{"formula": "V3B2 (100)/LaTaO4 (001) contact", "xc": "r²SCAN+rVV10 with HSE06 band edges", "remark": "this method failed a lab check: a barrier's change between two metals on one substrate", "Schottky barrier height for electrons [eV]": 1.48, "Schottky barrier height for holes [eV]": 3.52}
{"formula": "monoclinic In5Ga2Sn4", "sg": "P2/m", "xc": "r2SCAN", "optical dielectric constant (real part, 633 nm)": -45, "imaginary part of the relative permittivity at 633 nm": 21}
{"formula": "monoclinic Ca9Fe2N8", "sg": "C2/m", "xc": "r2SCAN", "calculated minimum vertical gap between the valence and conduction bands [eV]": 0.27}
{"formula": "langasite-type STGS", "measured": "static permittivity 13.1 (Ca3Ga2Ge4O14 type, single crystal, in the basal plane)", "xc": "r2SCAN", "static relative permittivity": 13.5}
{"formula": "tetragonal CH3NdO7S", "sg": "P4_3", "xc": "r²SCAN+rVV10", "ratio of bulk modulus to shear modulus": 1.71, "longitudinal wave speed cL [km/s]": 4.72, "vt [km/s]": 2.70, "average sound speed v_avg [km/s]": 3.00, "TD [K]": 408, "minimal lattice thermal conductivity (k_min) [W m⁻¹ K⁻¹]": 1.2}
{"formula": "tetragonal CoPtSbO6", "sg": "P4_2nm", "xc": "r²SCAN+U", "elastic tensor component C11 [GPa]": 279, "elastic tensor component C12 [GPa]": 210, "elastic tensor component C13 [GPa]": 157, "elastic tensor component C33 [GPa]": 490, "elastic tensor component C44 [GPa]": 109, "elastic tensor component C66 [GPa]": 204}
{"formula": "tetragonal Co3Rh4", "sg": "I4/mmm", "xc": "r2SCAN", "interband part of Im ε(ω) at a photon energy of 0.5 eV": 107, "interband part of Im ε(ω) at a photon energy of 0.75 eV": 67, "interband part of Im ε(ω) at a photon energy of 1 eV": 52, "interband part of Im ε(ω) at a photon energy of 1.25 eV": 44, "interband part of Im ε(ω) at a photon energy of 1.5 eV": 34, "interband part of Im ε(ω) at a photon energy of 2 eV": 26}
{"formula": "orthorhombic BiIn2IrO8", "sg": "Cmmm", "xc": "r²SCAN and PBEsol+U", "ε∞": 9.08, "ε_ionic": 11.4, "RI": 3.01, "double refraction": 0.890, "reflectance in the transparent region below the gap": 0.252, "electronic polarizability volume [Å³ per formula unit]": 26.5}